Formula; Symmetry; Functional; Computed band-gap energy [eV]
La2WO6; P2/c; DFT-HSE06; 4.7